Computed values

We ran PBEsol on CdAuSn (F-43m) and found that its unit cell volume (Z = 4) is 275.2 Å³.

We ran r²SCAN0 on rock salt YbAs and found that its volume of the unit cell is 198.8 Å³ and its number of atoms in the cell is 8.

We ran r²SCAN+rVV10 on Sn₃C (#156) and found that its unit-cell volume is 94.50 Å³ and its number of atoms in the cell is 4.

When RbNaCdTe₂ (#10) is calculated with PBEsol, the volume of the conventional unit cell (10 atoms) is 347.3 Å³ and the volume per atom is 34.73 Å³.

When NiCuAl₂ (#123) is calculated with PBE, the volume of the conventional unit cell is 50.72 Å³, the number of formula units Z is 1 and the volume per atom is 12.68 Å³.

When dry ice (CO₂) is calculated with rev-vdW-DF2, the volume of the conventional unit cell (Z = 4) is 170.2 Å³ and the volume per atom is 14.18 Å³.

When Gd₂Ir₁₂Sb₇ (#174) is calculated with PBE+U, the volume of the conventional unit cell (21 atoms) is 399.2 Å³.

When RbCa₂InBr₆ (#31) is calculated with r²SCAN+rVV10, the cell volume V is 665.4 Å³ and the number of formula units Z is 2.

We ran PET-MAD-S 1.6 (machine-learned potential) on RhZn₂Ga (#123) and found that its volume of the conventional unit cell is 54.85 Å³ and its number of formula units Z is 1.

When TiAu₂ (#139) is calculated with rev-vdW-DF2, the unit cell volume (6 atoms) is 101.2 Å³.

When Al₃PAs₂ (#9) is calculated with PET-MAD-S 1.6 (machine-learned potential), the cell volume (24 atoms) is 530.5 Å³ and the volume per atom is 22.10 Å³.

When BAs (#194) is calculated with rev-vdW-DF2, the cell volume V (Z = 2) is 72.84 Å³.

We ran CHGNet 0.3.0 (machine-learned potential) on Mn (#229) (remark: not the ground state) and found that its cell volume (2 atoms) is 21.89 Å³.

When CsZnVF6 (Imma) is calculated with PBE+U, the cell volume (36 atoms) is 603.0 Å³.

We ran PET-OMAD-S (machine-learned potential) on cubic double perovskite Ba₂ScTaO₆ and found that its cell volume V is 551.4 Å³, its number of formula units Z is 4 and its volume per atom is 13.79 Å³.

When Ba(ClO₃)₂·H₂O (#15) is calculated with r2SCAN, the conventional cell volume (Z = 4) is 659.0 Å³.

We ran r2SCAN on ordered Hf₁.₅Ti₀.₅Rh (#99) and found that its unit cell volume (6 atoms) is 106.6 Å³.

When MgRh₃Te₆ (#148) is calculated with r2SCAN, the unit cell volume (hexagonal axes, Z = 3) is 736.5 Å³ and the volume per atom is 24.55 Å³.

We ran r2SCAN on Ba2CeNbO6 (C2/m) and found that its cell volume V (Z = 2) is 318.6 Å³.

We ran PBE on BAl3AsSb3 (R3m) and found that its conventional cell volume (hexagonal axes, 24 atoms) is 614.2 Å³.

We ran MS1 on Zr₂TaB₆ (#191) and found that its unit cell volume is 88.21 Å³ and its number of formula units Z is 1.

When Pr₂Co₃Ge₅ (#72) is calculated with r2SCAN, the volume of the conventional unit cell (Z = 4) is 685.2 Å³ and the volume per atom is 17.13 Å³.

We ran r2SCAN on Zr8ON8 (R3m) and found that its cell volume V (hexagonal axes, Z = 3) is 617.1 Å³.

We ran r²SCAN+rVV10 on ZrNiH₄ (#88) and found that its unit cell volume (24 atoms) is 188.2 Å³.

When CdIn₂GeSb₃As (#8) is calculated with HSE06, the cell volume V is 503.5 Å³ and the number of atoms in the cell is 16.

When Na₂InNpSe₄ (#10) is calculated with r²SCAN+rVV10, the unit cell volume (8 atoms) is 202.3 Å³ and the volume per atom is 25.29 Å³.

When NdNi₂As₂ (#129) is calculated with LDA, the volume of the conventional unit cell is 156.9 Å³ and the number of formula units Z is 2.

When Lu₂ScO₄Br (#63) is calculated with PBE, the volume of the unit cell is 503.4 Å³, the number of formula units Z is 4 and the volume per atom is 15.73 Å³.

We ran PBEsol on Mg₂CdZnS₄ (#111) and found that its cell volume V is 177.6 Å³ and its number of formula units Z is 1.

When Ba2Cu5Ga4 (Fmmm) is calculated with r2SCAN, the cell volume (Z = 4) is 878.7 Å³ and the volume per atom is 19.97 Å³.

When Al₃GaN₂As₂ (#38) is calculated with PET-OMAD-S (machine-learned potential), the unit cell volume is 253.8 Å³, the number of formula units Z is 2 and the volume per atom is 15.87 Å³.

We ran BEEF-vdW on Na2IrO3 (C2/m) and found that its cell volume V (Z = 4) is 283.9 Å³.